## orthorhombic Sn₂InNi₈ (space group Immm)
r2SCAN meta-GGA results
plasma frequency ω_p: 3.89 eV
RMS Fermi velocity: 3.30 ×10⁵ m/s
λ × ρ_0: 12.0 ×10⁻¹⁶ Ω m²
lowest free-carrier plasma energy: 3.59 eV
largest principal plasma frequency: 4.41 eV
best-axis ρλ: 9.40 ×10⁻¹⁶ Ω m²